Simulation summary

* rhombohedral La$_{3}$Pt$_{8}$Ag (R3m): r²SCAN convex hull distance ΔE$_{hull}$ 0.0 meV/atom, cohesive energy 6.02 eV atom⁻¹, electronic DOS g(E$_{F}$) 0.57 per eV per atom, Sommerfeld constant without mass enhancement 16.2 mJ/(mol K²), density 14.93 g/cc, SOC-corrected formation energy -0.980 eV atom⁻¹
* orthorhombic Ca$_{2}$Pt$_{8}$Si (Amm2): r²SCAN convex hull distance ΔE$_{hull}$ 32 meV/atom, cohesive energy 5.71 eV atom⁻¹, electronic DOS g(E$_{F}$) 0.43 per eV per atom, Sommerfeld constant without mass enhancement 11.2 mJ/(mol K²), density 13.88 g/cc, SOC-corrected formation energy -0.743 eV atom⁻¹